First-principles data

At the PET-OMat-S (machine-learned potential) level, AgAuNi4Sn2 (space group #160) shows a unit cell volume (hexagonal axes, 24 atoms) of 362.1 Å³.

At the HSE level, Cl6Cs2KMo (space group #225) shows a volume of the conventional unit cell of 1300 Å³, a number of formula units Z of 4 and a volume per atom of 32.50 Å³.

According to GGA-PBE, CoPdRu2Si8 (space group #166) has a volume of the unit cell (hexagonal axes, Z = 3) of 534.0 Å³.

At the r²SCAN level, AlCo2Zn (space group #225) shows a cell volume V of 183.7 Å³ and a number of formula units Z of 4.